YInSe3 [R3m]
functional: r²SCAN+rVV10
energy offset between the first and second valence bands: 0.00 eV

C14H14N2O4Zn [P-1]
functional: r²SCAN+rVV10
energy offset between the first and second valence bands: 0.00 eV

C7H8O2S [P21/c]
functional: r²SCAN+rVV10
energy offset between the first and second valence bands: 0.00 eV

Ag2 In2 S5 Zn1 [Cm]
functional: DFT-r2SCAN
energy offset between the first and second valence bands: 0.35 eV

Rb2WSe4 (rubidium tetraselenotungstate) [Pnma]
functional: r²SCAN+rVV10
energy offset between the first and second valence bands: 0.00 eV

Rb2MoS4 [Pnma]
functional: r²SCAN+rVV10
energy offset between the first and second valence bands: 0.00 eV

Bi2 K2 O5 [P1]
functional: DFT-r2SCAN
energy offset between the first and second valence bands: 0.41 eV

Ca1 Cl9 Cs3 Sr2 [P-3m1]
functional: r²SCAN+rVV10
energy offset between the first and second valence bands: 0.00 eV

As1 Au1 O4 Pb1 [P2/c]
functional: DFT-r2SCAN
energy offset between the first and second valence bands: 1.59 eV

Ag1 O3 Te1 [P21/m]
functional: DFT-r2SCAN
energy offset between the first and second valence bands: 0.00 eV

Li3Sc3ZrSe8 [R-3m]
functional: DFT-r2SCAN
energy offset between the first and second valence bands: 0.00 eV

La2(SeO4)3 [R-3c]
functional: DFT-r2SCAN
energy offset between the first and second valence bands: 0.00 eV

Ca2 N3 P1 [Cmce]
functional: DFT-r2SCAN
energy offset between the first and second valence bands: 0.03 eV

C5H5NICl (pyridine iodine monochloride) [P-1]
functional: r²SCAN+rVV10
energy offset between the first and second valence bands: 0.00 eV

C12H13NO5 [P-1]
functional: r²SCAN+rVV10
energy offset between the first and second valence bands: 0.16 eV

C24H26N4O4 [P-1]
functional: r²SCAN+rVV10
energy offset between the first and second valence bands: 0.33 eV